When Ti6SiSb2 in P-62m, No. 189 is calculated with r2SCAN, the ΔH_f is -0.6 eV atom⁻¹.
When SnIn3Pd in C2/m, No. 12 is calculated with r2SCAN, the ΔH_f is -0.2 eV atom⁻¹.
When CdAg4Tb in F-43m, No. 216 is calculated with r2SCAN, the ΔH_f is -0.2 eV atom⁻¹.
We ran r²SCAN+U on Mn2V3SbP6O24 in P1, No. 1 and found that its ΔH_f is -2.4 eV atom⁻¹.
We ran PET-OMAD-S (machine-learned potential) on PdTi2SiGe in Pmc2_1, No. 26 and found that its ΔH_f is -0.8 eV atom⁻¹.
We ran r²SCAN+U+rVV10 on Cu2K3Cl6 in Immm, No. 71 and found that its ΔH_f is -1.6 eV atom⁻¹.
We ran r2SCAN on SnRh5Mg2B2 in P4/mbm, No. 127 and found that its ΔH_f is -0.6 eV atom⁻¹.
We ran r2SCAN on FeWMg2 in P4/nmm, No. 129 and found that its ΔH_f is 0.0 eV atom⁻¹.
When Pd2CaSrSi2 in P4mm, No. 99 is calculated with vdW-DF-C09, the ΔH_f is -0.7 eV atom⁻¹.
We ran r2SCAN on AlZr3S in Cmcm, No. 63 and found that its ΔH_f is -1.0 eV atom⁻¹.
We ran r²SCAN+rVV10 on Rb3Dy3HfS8 in R-3m and found that its ΔH_f is -2.1 eV atom⁻¹.
When NiAgNa2O4 in P2/m, No. 10 is calculated with r²SCAN+U, the ΔH_f is -1.0 eV atom⁻¹.
We ran PET-OMat-S (machine-learned potential) on Sn3Nb2S3Se7 in P3m1, No. 156 (remark: doubtful: it includes the strain energy of another functional's geometry) and found that its ΔH_f is -0.5 eV atom⁻¹.
We ran r2SCAN on CuPtPdSb in F-43m, No. 216 and found that its ΔH_f is -0.2 eV atom⁻¹.
We ran r²SCAN+rVV10 on UH2Br in R-3m, No. 166 and found that its ΔH_f is -0.9 eV atom⁻¹.
We ran MACE-MPA-0 (machine-learned potential) on MgSnSi2O6 in R-3 (remark: doubtful: it includes the strain energy of another functional's geometry) and found that its ΔH_f is -2.4 eV atom⁻¹.